First-principles data

Crystal; Space group; Method; Result
Zn2RhY; #63; r2SCAN; "absolute value of eQV_zz/h at the zinc nucleus 6.08 MHz; highest NQR transition frequency for Zn 1.70 MHz"
ZrInTe; #129; r2SCAN; "absolute value of eQV_zz/h at the zirconium nucleus 13.7 MHz; highest NQR transition frequency for Zr 4.10 MHz; tellurium electric field gradient (Vzz) 1.09 ×10²¹ V/m²; quadrupole asymmetry parameter for tellurium 0.00"